Task: estimate the DFT (PBE) result for Nb7Mn6B6C2 in P6/m.
Answer: unit cell volume 227.6 Å³, number of formula units Z 1 and volume per atom 10.84 Å³

Task: estimate the DFT (PBE) result for Hf2Ti3N5 in R-3m.
Answer: unit cell volume (hexagonal axes) 313.8 Å³, number of atoms in the cell 30 and volume per atom 10.46 Å³

Q: What does PET-MAD-S 1.6 (machine-learned potential) give for tantalum arsenide in I41md?
A: The unit cell volume (8 atoms) is 138.6 Å³.

Task: estimate the DFT (PBEsol) result for KYbSiS4 in P21.
Answer: unit cell volume 333.5 Å³, number of formula units Z 2 and volume per atom 23.82 Å³

Q: What does r2SCAN+U give for GaTi3O6 in Pmma?
A: The unit cell volume is 911.2 Å³ and the number of atoms in the cell is 80.

Q: What does DFT-LDA give for AlPbO3 in P-31m?
A: The unit cell volume is 140.8 Å³ and the number of atoms in the cell is 10.

Task: estimate the GAM result for SrPd2Pt2Ag in Imm2.
Answer: unit cell volume (12 atoms) 238.6 Å³

Task: estimate the hybrid DFT (HSE06) result for VPd2Ni in P4/mmm.
Answer: unit cell volume 53.07 Å³, number of formula units Z 1 and volume per atom 13.27 Å³